{"formula": "monoclinic CuTaO3", "sg": "#12", "xc": "r2SCAN", "unit-cell volume (Z = 8) [Å³]": 549.6, "volume per atom [Å³]": 13.74}
{"formula": "Rh4Hf3Te4", "sg": "P-43m", "xc": "r2SCAN", "unit cell volume (Z = 1) [Å³]": 245.4, "volume per atom [Å³]": 22.31}
{"formula": "tetragonal HfTi5W2Zn4", "sg": "#139", "xc": "PBEsol", "cell volume V (24 atoms) [Å³]": 376.0, "volume per atom [Å³]": 15.67}
{"formula": "triclinic C14H19N7", "sg": "#2", "xc": "r²SCAN+rVV10", "conventional cell volume (80 atoms) [Å³]": 716.0}